Calculated properties

At the DFT (r2SCAN) level, Rh2PtSb (space group P4/mmm) shows a real part of the dielectric function at 633 nm of 7.2 and an imaginary part of the dielectric function at 633 nm of 53. At the DFT (r2SCAN) level, Ba2Ag7Zn (space group P-4m2) shows a real part of the dielectric function at 633 nm of -12 and an imaginary part of the dielectric function at 633 nm of 16. According to DFT (r2SCAN), Ni4CuAl5 (space group P4/mmm) has a real part of the dielectric function at 633 nm of 5.5 and an imaginary part of the dielectric function at 633 nm of 11. According to DFT (r2SCAN), ScPtGe (space group P-62m) has a real part of the dielectric function at 633 nm of 9.4 and an imaginary part of the dielectric function at 633 nm of 16.